Zr5Sn3Si in P63/mcm, no. 193, neutral Sn vacancy (V_Sn), 36-atom cell / r2SCAN meta-GGA / average DOS within approximately ±0.4 eV of the Fermi level: 0.623 states/eV per atom
La2Y4SnSiC2 in I4/mmm, no. 139 / HSE06 hybrid DFT (remark: doubtful: the cell and its end members may not have kept one structure) / Y6SnSiC2–La6SnSiC2 mixing energy (Fm-3m endmembers as reference): 35.27 meV per atom
Ti2HfBi in P4/mmm, no. 123, on the lattice of Ti2TaBi / LAK / theoretical band gap Eg: 0.00 eV
C15H15Cl2N5OPd in P-1 / r2SCAN+rVV10 / ⟨q_Bader⟩(Pd): 0.77 e / ⟨q_Bader⟩(C): 0.35 e / ⟨q_Bader⟩(O): -1.21 e / ⟨q_Bader⟩(N): -1.10 e / ⟨q_Bader⟩(H): 0.13 e / ⟨q_Bader⟩(Cl): -0.56 e
C7H5Cl2N3 in P-1, no. 2 / r2SCAN+rVV10 / energy separation between the two highest valence bands: 0.01 eV
ScGa/Ge(111) Schottky contact / r2SCAN with HSE06 band edges (remark: this method failed its lab check) / electron barrier height: 0.52 eV / hole barrier height: 0.13 eV
ZnBeSe2 in Pna21, no. 33 / r2SCAN meta-GGA (remark: signs depend on the cell's orientation) / e15 coefficient: 0.00 C/m² / e24 coefficient: -0.01 C/m² / e31 coefficient: 0.00 C/m² / e32 coefficient: 0.00 C/m² / e33 coefficient: 0.13 C/m²
Sr2Zn3 in Cmce, no. 64 / r2SCAN meta-GGA / interband part of Im ε(ω) at a photon energy of 3 eV: 6.6 / interband part of Im ε(ω) at a photon energy of 5 eV: 3.4
MgS0.6875Se0.3125/Ge on Ge(110) / HSE06 + spin-orbit coupling / VBO (MgS0.6875Se0.3125 relative to Ge): -2.833 eV / theoretical band gap Eg of MgS0.6875Se0.3125: 3.992 eV / theoretical band gap Eg of Ge: 0.716 eV
ZnAlBS4 in I-4 / r2SCAN meta-GGA (remark: without LO-TO splitting) / ω_max(Γ): 649 cm⁻¹
AuHg3Br in R-3m / r2SCAN+rVV10 / ρ × λ (worst axis): 38.7 ×10⁻¹⁶ Ω m²
Ni2RuRh3 in Fddd, no. 70 / r2SCAN meta-GGA / Ni 3d projected DOS at the Fermi level (states/eV per Ni atom): 1.00 / Ru 4d projected DOS at the Fermi level (states/eV per Ru atom): 1.49 / Rh 4d projected DOS at the Fermi level (states/eV per Rh atom): 1.04
La2Pd3PtGa2 in P3m1, no. 156 / r2SCAN meta-GGA / N(EF) with SOC: 0.48 per eV per atom
Mg2OSe in Pmmn / r2SCAN meta-GGA / C11: 144 GPa / C12: 68.5 GPa / C13: 47.0 GPa / C22: 198 GPa / C23: 53.6 GPa / C33: 146 GPa
BiVO4 in Cmcm / r2SCAN meta-GGA / me* (DOS): 1.3 mₑ / effective density of states at the conduction band edge at 300 K: 3.8e+19 cm^-3 / energy difference between the first and second conduction bands: 0.29 eV / effective mass of holes: 1.9 mₑ / valence-band density-of-states effective mass: 2.4 mₑ / effective density of states for holes at T = 300 K: 9.5e+19 cm^-3
Ga2Si2O7 in C2/m, no. 12 / r2SCAN + spin-orbit coupling / spin splitting of the valence band: 0.00 meV / valence-band spin-splitting coefficient α: 0.00 eV Å / conduction-electron spin splitting: 0.00 meV / conduction band spin splitting parameter αc: 0.00 eV Å
C12H12CdCl2N2O2 in P-1, no. 2, C vacancy (V_C), site 2i at 0.41 0.83 0.52 / r2SCAN+rVV10 with HSE06 band edges / 0–0 transition energy for electron capture starting from charge state +1: 3.37 eV / reorganization energy for electron capture by the q = +1 defect: 0.37 eV / average phonon energy for electron capture in charge state +1: 104 meV / classical nonradiative multiphonon (NMP) barrier for electron capture in charge state +1: 6.12 eV / Eem (radiative e⁻ capture, initial charge +1): 3.00 eV / emission FWHM at 300 K for electron capture in charge state +1: 0.47 eV
La2PtCu in Amm2, no. 38, -1.2% biaxial strain in the (100) plane / HSE06 hybrid DFT / theoretical band gap Eg: 0.00 eV
Ni3SbSn2 in P6/mmm / r2SCAN meta-GGA / average volume per atom: 17.1 A^3/atom
Cs3Bi2Br9 perovskite / r2SCAN+rVV10 shifted to the HSE06 gap / ordinary refractive index at 589 nm: 2.19 / refractive index along the c axis at 589 nm: 2.21
Co2CuAl in P4/mmm, no. 123 / MACE-MPA-0 (machine-learned potential) (remark: without LO-TO splitting) / ω_max(Γ): 296 cm⁻¹
Cs4Au3Tl in Pmm2, no. 25 / r2SCAN meta-GGA / ⟨q_Bader⟩(Cs): 0.70 e / ⟨q_Bader⟩(Au): -0.82 e / ⟨q_Bader⟩(Tl): -0.33 e
Ru3ZnSi2 in P4/mmm, no. 123 / DFT-LDA (remark: doubtful: it includes the strain energy of another functional's geometry) / ΔHf: -0.54 eV atom⁻¹
amorphous (SiO2)0.529(B2O3)0.176(GeO2)0.294 / r2SCAN with HSE06's shift (remark: a learned potential made the glass) / theoretical optical gap E_opt from Tauc extrapolation: 6.297 eV / refractive index n at λ = 633 nm: 1.488